InB3N4 [No. 215] by GFN1-xTB (tight binding) → cell volume 65.62 Å³, number of formula units Z 1, volume per atom 8.202 Å³